Calculated properties

Boltzmann equation in PET-MAD, on a structure that the potential relaxed and DFT didn't, with Ta's mass set to 93 gives CaTaNbO4 (No. 28) (temperature: 300, mass of: Ta, mass: 93.0) a MLIP-BTE ⟨κ_l⟩ at 300 K with one element assigned a different mass of 21.76 W/(m K), a MLIP-BTE mean phonon thermal conductivity κ_ph at 300 K with no isotopic disorder and the atomic mass of one element replaced of 22.00 W/(m K), a mean relative phonon linewidth at 300 K (BTE, machine-learning potential, one element's mass changed) of 0.60 %, a coherence fraction κ_C/κ_L at 300 K (MLIP, BTE, one element's mass changed) of 1.54 %, a four-phonon scattering fraction for heat-carrying phonons at 300 K (BTE, MLIP, one element's mass changed) of 3.8 % and a mean free path above which phonons carry half of the heat at 300 K (Boltzmann transport equation, machine-learned potential, altered mass for one element) of 71.2 nm.